Calculated properties

HfTi2Pd4Sb4 [I-42m], p-type transport by r2SCAN+SOC (remark: The undoped crystal's own electrons and holes change the coefficient by 10 μV/K or more up to 10¹⁸ per cm³ at 600 K and up to 10¹⁹ at 900 K, and the second set's often at heavier doping and lower temperature too. Those values hang on the gap, and on giving electrons and holes the same relaxation time) → highest power factor normalised by the relaxation time at 300 K 23 ×10¹⁰ W/(m K² s), highest power factor normalised by the relaxation time at 600 K 49 ×10¹⁰ W/(m K² s), highest power factor normalised by the relaxation time at 900 K 64 ×10¹⁰ W/(m K² s)
Li3AlMo2O6(AsO4)2 [P-1], mobile electrons by HSE06+SOC → highest power factor normalised by the relaxation time at 300 K 8.3 ×10¹⁰ W/(m K² s), highest power factor normalised by the relaxation time at 600 K 11 ×10¹⁰ W/(m K² s), highest power factor normalised by the relaxation time at 900 K 11 ×10¹⁰ W/(m K² s)